{"formula": "monoclinic Ba2Ge2Si", "sg": "C2/m, monoclinic", "xc": "r2SCAN", "heat of formation [eV per atom]": -0.55}
{"formula": "orthorhombic La4PdO8", "sg": "Cmmm, orthorhombic", "xc": "PBEsol", "heat of formation [eV per atom]": -2.73}
{"formula": "rhombohedral SrCa2(PO4)2", "sg": "R-3m, rhombohedral", "xc": "r2SCAN", "calculated VBM–CBM gap [eV]": 6.13}
{"formula": "hexagonal K3Se2S", "sg": "P-62m, hexagonal", "xc": "r2SCAN, without spin-orbit coupling, over all directions", "me* [m_e]": 0.40}
{"formula": "P6_3/mmc molybdenum diselenide (0001) with a F-43m cadmium sulfide (110) overlayer", "xc": "r2SCAN+rVV10", "W_sep [J/m^2]": 0.269, "shortest interfacial contact distance [angstrom]": 3.37, "interfacial dipole energy [eV]": 0.219}
{"formula": "BaPd2P4", "sg": "I4/mmm", "case": "holes", "xc": "r2SCAN + SOC", "remark": "The undoped crystal's own electrons and holes change the coefficient by 10 μV/K or more up to 10²¹ per cm³ at 300 K, up to 10²¹ at 600 K and up to 10²¹ at 900 K, and the second set's often at heavier doping and lower temperature too. Those values hang on the overlap, and on giving electrons and holes the same relaxation time. r2SCAN can close a real gap. HSE06 gives these bands no gap", "Seebeck coefficient at 600 K and a carrier concentration of 1e+18 cm⁻³ [μV K⁻¹]": 32, "Seebeck coefficient at 600 K and a carrier concentration of 1e+19 cm⁻³ [μV K⁻¹]": 32, "Seebeck coefficient at 600 K and a carrier concentration of 1e+20 cm⁻³ [μV K⁻¹]": 33, "Seebeck coefficient at 600 K and a carrier concentration of 1e+21 cm⁻³ [μV K⁻¹]": 31}
{"formula": "orthorhombic K2PtS2", "sg": "Cmc2_1, orthorhombic", "case": "at 1 gigapascals", "xc": "PBEsol", "static k value": 8.7}
{"formula": "monoclinic Ti2TaNb8", "sg": "C2/m, monoclinic", "case": "(100) facet, 11.6 Å thick", "xc": "BEEF-vdW", "work function [eV]": 3.66}
{"formula": "orthorhombic ZrSi2", "sg": "Cmcm, orthorhombic", "case": "(010) facet", "xc": "r2SCAN", "work function [eV]": 4.21, "measured": "ZrSi2 (Cmcm): work function 4.1 eV"}
{"formula": "orthorhombic LiSmSn2", "sg": "Cmcm, orthorhombic", "xc": "r2SCAN", "density of states at the Fermi level [per eV per atom]": 0.27}
{"formula": "cubic MoCr4Pt", "sg": "F-43m, cubic", "xc": "r2SCAN", "average QTAIM charge of Mo [e]": 0.30, "average QTAIM charge of Cr [e]": 0.26, "average QTAIM charge of Pt [e]": -1.32}
{"formula": "BaTe5", "sg": "Cmmm", "xc": "HSE06", "calculated VBM–CBM gap [eV]": 0.00}
{"formula": "AgWSbO6", "sg": "P-31c", "xc": "r2SCAN", "distance to the convex hull [meV per atom]": 109, "cohesive energy per atom [eV per atom]": 4.94, "theoretical density [g/cm3]": 6.97, "formation enthalpy with spin-orbit coupling [eV per atom]": -1.547}
{"formula": "Cs3Ag(PO4)2", "sg": "C2/m", "xc": "r2SCAN", "electric field gradient (EFG) Vzz at silver nuclei [×10²¹ V/m²]": 1.62, "(Vxx − Vyy)/Vzz at the Ag site": 0.64, "electric field gradient (EFG) Vzz at phosphorus nuclei [×10²¹ V/m²]": -4.22, "(Vxx − Vyy)/Vzz at the P site": 0.62}
{"formula": "Ca2MgNi2", "sg": "Immm", "case": "(100) surface, 8.3 Å film", "xc": "WC", "work function [eV]": 2.42}
{"formula": "monoclinic La5AlSi2O13", "sg": "Pm, monoclinic", "xc": "r2SCAN shifted to the HSE06 gap", "long-wavelength refractive index": 1.86, "high-frequency dielectric constant": 3.45, "refractive index n (λ = 589 nm)": 1.88, "long-wavelength birefringence": 0.004, "589 nm birefringence": 0.004, "Abbe no.": 51}
{"formula": "cubic spinel ZnIn2O4", "xc": "r2SCAN shifted to the HSE06 gap", "long-wavelength refractive index": 1.97, "high-frequency dielectric constant": 3.86, "refractive index n (λ = 589 nm)": 2.02, "Abbe no.": 21, "direct absorption edge (α = 1 μm⁻¹) [eV]": 3.42, "calculated absorption threshold measured from the band-gap energy [eV]": 0.47}
{"formula": "Nd5Co2O12", "sg": "C2/m", "xc": "r2SCAN, with independent particles", "optical constant k of the film at 193 nm": 0.79, "thin-film refractive index (n) at λ = 193 nm": 2.21}
{"formula": "La3GaP4", "sg": "Pmc21", "xc": "r2SCAN+rVV10", "heat of formation [eV per atom]": -1.43}
{"formula": "Al2SiS", "sg": "I-42d", "case": "at 600 K", "xc": "r2SCAN", "frequency at 50% cumulative lattice thermal conductivity for 100 nm grains [cm-1]": 100, "frequency at 90% cumulative lattice thermal conductivity for 100 nm grains [cm-1]": 211}
{"formula": "CmSeI", "sg": "Pmmn", "xc": "r2SCAN+rVV10", "dNN(Cm–Se) [angstrom]": 2.89, "dNN(Cm–I) [angstrom]": 3.09}
{"formula": "triclinic C12H12Br3N2Sb", "sg": "P-1, triclinic", "case": "121Sb Mössbauer spectroscopy", "xc": "r2SCAN+rVV10", "isomer shift at Sb nuclei (InSb standard) [mm/s]": -8.90, "antimony nuclear quadrupole coupling e²Qq [mm/s]": -5.27, "electric field gradient (EFG) Vzz at antimony nuclei [×10²¹ V/m²]": 12.0, "(Vxx − Vyy)/Vzz at the Sb site": 0.93}
{"formula": "monoclinic ZnGeO3", "sg": "C2/c, monoclinic", "case": "at T = 600 K", "xc": "r2SCAN", "50% quantile of the κL-weighted phonon frequency distribution [cm-1]": 59, "90% quantile of the κL-weighted phonon frequency distribution [cm-1]": 251}
{"formula": "alpha'-Sr2SiO4", "sg": "Pnma, orthorhombic", "case": "p-type conduction", "xc": "HSE06 + SOC", "Seebeck coefficient at 300 K and a carrier concentration of 1e+18 cm⁻³ [μV K⁻¹]": 655, "Seebeck coefficient at 300 K and a carrier concentration of 1e+19 cm⁻³ [μV K⁻¹]": 457, "Seebeck coefficient at 300 K and a carrier concentration of 1e+20 cm⁻³ [μV K⁻¹]": 270, "Seebeck coefficient at 300 K and a carrier concentration of 1e+21 cm⁻³ [μV K⁻¹]": 129}
{"formula": "monoclinic CuGaTeSe", "sg": "Cc, monoclinic", "case": "neutral Se vacancy (V_Se), Se-rich", "xc": "r2SCAN+rVV10", "unrelaxed defect formation energy [eV]": 3.99, "change in net magnetic moment [Bohr magnetons]": 0.0}
{"formula": "interface between a-Al0.6Ti0.4O1.7 and 4H-SiC", "xc": "r2SCAN with hybrid band edges", "remark": "a learned potential made the glass", "valence band offset (barrier for holes) [eV]": 2.567}
{"formula": "orthorhombic RbAuPuSe3", "sg": "Cmcm, orthorhombic", "xc": "r2SCAN+rVV10", "magnetic moment [Bohr magnetons per atom]": 0.00}
{"formula": "tetragonal Cd2PtAg", "sg": "P4/mmm, tetragonal", "xc": "HSE06", "remark": "without LO-TO splitting", "maximum zone-center phonon frequency (no LO-TO splitting) [cm-1]": 154}
{"formula": "rhombohedral Nb2GaC", "sg": "R-3m, rhombohedral", "xc": "vdW-DF3-opt2", "density of states within about 0.4 eV of the Fermi energy [states/eV per atom]": 0.470}
{"formula": "tetragonal MgGaAlS4", "sg": "I-4, tetragonal", "case": "at T = 300 K", "xc": "r2SCAN", "frequency at 50% cumulative lattice thermal conductivity for 100 nm grains [cm-1]": 70, "frequency at 90% cumulative lattice thermal conductivity for 100 nm grains [cm-1]": 144}
{"formula": "tetragonal Pt2Si", "case": "Mg substituting for Si (Mg_Si), 1 out of 8", "xc": "mBEEF", "remark": "doubtful", "density of states within about 0.4 eV of the Fermi energy [states/eV per atom]": 0.305}
{"formula": "RhAsTe", "sg": "P213", "xc": "DD-RSH-CAM+SOC", "calculated Eg (direct) [eV]": 1.161}